ThCr2Si2-type NpCo2Si2 / PBEsol / unit-cell volume (10 atoms): 139.7 Å³
HZO (HfZrO4) (space group P-4m2) / PW91 / conventional cell volume: 68.74 Å³ / number of atoms in the cell: 6
mercurous fluoride (HgF) (space group I4/mmm) / HSEsol / unit-cell volume: 146.0 Å³ / number of atoms in the cell: 8 / volume per atom: 18.25 Å³
thallium bismuth selenide (TlBiSe2) (space group R-3m) / HSEsol / unit cell volume (hexagonal axes): 347.5 Å³ / number of atoms in the cell: 12
B2 YIr (space group Pm-3m) / BEEF-vdW / cell volume: 40.84 Å³ / number of formula units Z: 1
ScAl3AsS3 (space group Immm) / HSE06 / volume of the conventional unit cell (Z = 2): 289.3 Å³
Zn2F5 (zinc fluoride) (space group Immm) / r²SCAN+rVV10 / cell volume V: 173.3 Å³ / number of atoms in the cell: 14
Cs2KMoBr4F2 (space group I4/mmm) / r2SCAN / cell volume (Z = 2): 628.3 Å³ / volume per atom: 31.42 Å³
gadolinium titanate pyrochlore / r2SCAN / volume of the unit cell (Z = 8): 1054 Å³
GeBiSe3 (space group P-31m) / r²SCAN+D3(BJ) / conventional cell volume: 279.9 Å³ / number of formula units Z: 2 / volume per atom: 27.99 Å³
Hg2STe (space group Pmmn) / PBEsol / conventional cell volume: 189.9 Å³ / number of formula units Z: 2
sodium cerate (Na2CeO3) (space group C2/c) / r2SCAN / cell volume V: 683.0 Å³ / number of formula units Z: 8 / volume per atom: 14.23 Å³
NiAl (space group R-3m) / LDA / unit cell volume (hexagonal axes, Z = 3): 68.19 Å³
Cu2HgSnTe4 (copper mercury tin telluride) (space group I-42m) / PBE0 / cell volume: 484.8 Å³ / number of formula units Z: 2 / volume per atom: 30.30 Å³
CuAlTeS (space group I212121) / HSE06 / unit cell volume (16 atoms): 366.9 Å³
Cs2AgMnCl6 (cesium silver manganese chloride) (space group I4/mmm) / HSE06 / cell volume V: 585.2 Å³ / number of formula units Z: 2
Pd2SbTe3 (space group P-3m1) / r2SCAN / cell volume V (12 atoms): 295.9 Å³
Sn2SiTeSe2S (space group Cm) / r2SCAN / cell volume (Z = 2): 449.8 Å³
SeO2 (space group P42/mbc) / B3LYP / unit cell volume: 403.4 Å³ / number of atoms in the cell: 24
Sb4Se3Te3 (space group Cm) / LDA / unit cell volume (20 atoms): 569.0 Å³
zinc selenite (ZnSeO3) (space group Pbca) / r²SCAN+D3 / unit cell volume (40 atoms): 528.4 Å³
WPt2Cu intermetallic (space group P4/mmm) / LDA / volume of the conventional unit cell: 55.40 Å³ / number of atoms in the cell: 4 / volume per atom: 13.85 Å³
Si3SnGe2 (space group Cm) / PET-OMat-S (machine-learned potential) / cell volume (Z = 4): 571.3 Å³
Rh4As4Te3Se (space group R3) / PBEsol / cell volume V (hexagonal axes): 680.4 Å³ / number of atoms in the cell: 36